Calculated properties

Calculations on Mo2Cr (Cmcm) with r2SCAN (remark: metallic, and in good metals electrons carry most of the heat) yield a bulk over shear modulus of 1.77, a longitudinal sound speed of 6.28 km/s, a transverse sound speed of 3.56 km/s, a mean sound speed of 3.96 km/s, a Debye temperature of 484 K and a minimum lattice thermal conductivity of 1.3 W/(m K). With r2SCAN+rVV10, we obtain for As₄Bi₃Sb (Pm-3m, no. 221) (remark: metallic, and in good metals electrons carry most of the heat) a bulk over shear modulus of 1.66, a longitudinal sound speed of 3.95 km/s, a transverse sound speed of 2.29 km/s, a mean sound speed of 2.54 km/s, a Debye temperature of 255 K and a minimum lattice thermal conductivity of 0.54 W/(m K). With r2SCAN, we obtain for PrMn4Al8 (I4/mmm) (remark: metallic, and in good metals electrons carry most of the heat) a bulk over shear modulus of 1.20, a longitudinal sound speed of 6.47 km/s, a transverse sound speed of 4.06 km/s, a mean sound speed of 4.47 km/s, a Debye temperature of 529 K and a minimum lattice thermal conductivity of 1.3 W/(m K). With r2SCAN, we obtain for CoPdTi₂ (P4/mmm, no. 123) (remark: metallic, and in good metals electrons carry most of the heat) a bulk over shear modulus of 3.11, a longitudinal sound speed of 5.53 km/s, a transverse sound speed of 2.62 km/s, a mean sound speed of 2.95 km/s, a Debye temperature of 360 K and a minimum lattice thermal conductivity of 1.0 W/(m K). With r2SCAN, we obtain for NbRh (P2/m, no. 10) (remark: metallic, and in good metals electrons carry most of the heat) a bulk over shear modulus of 4.70, a longitudinal sound speed of 5.34 km/s, a transverse sound speed of 2.18 km/s, a mean sound speed of 2.46 km/s, a Debye temperature of 293 K and a minimum lattice thermal conductivity of 0.86 W/(m K). With r2SCAN, we obtain for CaLa₃S₄ (Cmmm, no. 65) (remark: metallic, and in good metals electrons carry most of the heat) a bulk over shear modulus of 1.79, a longitudinal sound speed of 5.28 km/s, a transverse sound speed of 2.99 km/s, a mean sound speed of 3.32 km/s, a Debye temperature of 338 K and a minimum lattice thermal conductivity of 0.73 W/(m K). With r2SCAN, we obtain for F₆PdPt (R-3, no. 148) a bulk over shear modulus of 1.94, a longitudinal sound speed of 3.31 km/s, a transverse sound speed of 1.83 km/s, a mean sound speed of 2.04 km/s, a Debye temperature of 258 K and a minimum lattice thermal conductivity of 0.70 W/(m K). With r2SCAN, we obtain for LaAu2Al2 (I4/mmm) (remark: metallic, and in good metals electrons carry most of the heat) a bulk over shear modulus of 2.76, a longitudinal sound speed of 4.03 km/s, a transverse sound speed of 1.99 km/s, a mean sound speed of 2.24 km/s, a Debye temperature of 242 K and a minimum lattice thermal conductivity of 0.59 W/(m K). Calculations on GeNi₂Rh (Fmmm, no. 69) with r2SCAN (remark: metallic, and in good metals electrons carry most of the heat) yield a bulk over shear modulus of 2.69, a longitudinal sound speed of 5.66 km/s, a transverse sound speed of 2.82 km/s, a mean sound speed of 3.17 km/s, a Debye temperature of 410 K and a minimum lattice thermal conductivity of 1.2 W/(m K). With r2SCAN, we obtain for LiPd₂Tl (I4/mmm, no. 139) (remark: metallic, and in good metals electrons carry most of the heat) a bulk over shear modulus of 2.88, a longitudinal sound speed of 3.78 km/s, a transverse sound speed of 1.84 km/s, a mean sound speed of 2.07 km/s, a Debye temperature of 244 K and a minimum lattice thermal conductivity of 0.65 W/(m K). With r2SCAN, we obtain for CaCu(AsO4)(OH) (P212121) a bulk over shear modulus of 2.08, a longitudinal sound speed of 5.93 km/s, a transverse sound speed of 3.21 km/s, a mean sound speed of 3.58 km/s, a Debye temperature of 479 K and a minimum lattice thermal conductivity of 1.4 W/(m K). Calculations on CoCuO₁₂V₄ (P1, no. 1) with r2SCAN+U yield a bulk over shear modulus of 2.11, a longitudinal sound speed of 5.57 km/s, a transverse sound speed of 3.00 km/s, a mean sound speed of 3.35 km/s, a Debye temperature of 423 K and a minimum lattice thermal conductivity of 1.2 W/(m K). With r2SCAN, we obtain for Mn₂S₄Sn (Cmmm, no. 65) a bulk over shear modulus of 1.61, a longitudinal sound speed of 5.07 km/s, a transverse sound speed of 2.96 km/s, a mean sound speed of 3.28 km/s, a Debye temperature of 359 K and a minimum lattice thermal conductivity of 0.83 W/(m K). With r2SCAN, we obtain for Ti3RhN (Cmcm) (remark: metallic, and in good metals electrons carry most of the heat) a bulk over shear modulus of 2.09, a longitudinal sound speed of 7.13 km/s, a transverse sound speed of 3.85 km/s, a mean sound speed of 4.30 km/s, a Debye temperature of 539 K and a minimum lattice thermal conductivity of 1.5 W/(m K). Calculations on GdPS (Pnma, no. 62) with r2SCAN yield a bulk over shear modulus of 1.54, a longitudinal sound speed of 5.10 km/s, a transverse sound speed of 3.01 km/s, a mean sound speed of 3.33 km/s, a Debye temperature of 362 K and a minimum lattice thermal conductivity of 0.82 W/(m K). Calculations on NiPd₆Ta (I4/mmm, no. 139) with r2SCAN (remark: metallic, and in good metals electrons carry most of the heat) yield a bulk over shear modulus of 2.54, a longitudinal sound speed of 4.93 km/s, a transverse sound speed of 2.51 km/s, a mean sound speed of 2.81 km/s, a Debye temperature of 342 K and a minimum lattice thermal conductivity of 0.93 W/(m K).